DFT results

- LaIn3O6 (R3, #146): HSE06 calculated band gap 3.32 eV
- MgZnTe2 (P-4m2): PBE0 calculated smallest direct gap 3.232 eV
- NbAgCuAl (P4mm): PBEsol (remark: doubtful) electron-phonon coupling constant λ 0.189
- PrNiP (P63/mmc, #194): r2SCAN formation energy -1.25 eV/atom
- MgCo3B2 (P6/mmm): PBE volume 10.2 Å³/atom
- Ca4LaN3 (R-3m, #166): PBEsol resistivity at 300 K 17.8 μΩ cm
- Cs2KBiBr6 (P-3m1): r2SCAN+rVV10 volume 41.2 Å³/atom
- Zr6PbSn (Pm-3, #200): PBEsol volume 21.8 Å³/atom